At the DFT (r2SCAN) level, LaRu2PN (Cmcm) shows a plasma frequency of 3.62 eV, a √⟨v_F²⟩ of 3.56 ×10⁵ m/s, a ρλ of 14.5 ×10⁻¹⁶ Ω m², a smallest principal plasma frequency of 2.97 eV, a largest intraband plasma frequency of 3.91 eV and a ρ × λ (best axis) of 12.7 ×10⁻¹⁶ Ω m². At the r2SCAN+rVV10 shifted to the HSE06 gap level, Ra2CuO2Cl (R-3m, no. 166) shows a direct optical absorption onset E_onset at 1 μm⁻¹ of 3.84 eV, a computed energy difference ΔE (absorption onset minus band gap) of 0.30 eV, a direct optical absorption onset E_onset at 10 μm⁻¹ of 4.68 eV, an α_direct at λ = 589 nm of 0.00 per μm and an ideal solar cell efficiency η (thickness L = 0.5 μm, direct absorption) of 0.2 %. At the HSE06@PBE level, a two-dimensional (2D) nanosheet of ordered Sn0.5Ge0.5S0.5Se0.5 (P21/m, no. 11) (2 layers) shows a surface ionization potential of 5.01 eV. According to DFT (r2SCAN), the Pt-Cu compound PtCu3 (I4/mmm, no. 139) has a stiffness matrix element C11 of 234 GPa, a stiffness matrix element C12 of 161 GPa, a stiffness matrix element C13 of 171 GPa, a stiffness matrix element C33 of 225 GPa, a stiffness matrix element C44 of 86.5 GPa and a stiffness matrix element C66 of 81.7 GPa.